When Cs$_{4}$HF$_{3}$ [Pm-3m] is calculated with r²SCAN+rVV10, the calculated energy band gap is 3.0 eV.
We ran r²SCAN+rVV10 on Cs$_{2}$HfBr$_{4}$F$_{2}$ [I4/mmm] and found that its electron effective mass m* is 1.60 m0.